| Crystal | Symmetry | Method | Remark | Total spin moment [μB per formula unit] |
|---|---|---|---|---|
| TiFeIr2 | #225 | r2SCAN | - | 4.27 |
| RbCoBiCl6 | #149 | HISS | another spin order may be lower | 3.00 |
| La5Ni2As | P4/mmm | r2SCAN | - | 0.00 |
| Rb3Bi2Br9 | #146 | r2SCAN+rVV10 | - | 0.00 |
| Li3CeU2S6 | C2/m | r2SCAN | - | 7.00 |
| WNi14Cu | #123 | r2SCAN | - | 7.19 |
| carbonyl sulfide | #160 | HSE06+D3 | - | 0.00 |
| Zn2CrS4 | Fmm2 | r2SCAN+rVV10 | another spin order may be lower | 2.00 |
| TmCrO4 | #141 | HSE06 | doubtful: the run may have ended in a false, metastable or unconverged electronic or spin state | 1.00 |
| Y5AlBi2 | #62 | r2SCAN+rVV10 | - | 1.94 |
| siderite (iron carbonate) | #167 | PBE+U | not the ground state | 0.00 |
| LaMg3N3 | P63/mmc | r2SCAN | - | 0.00 |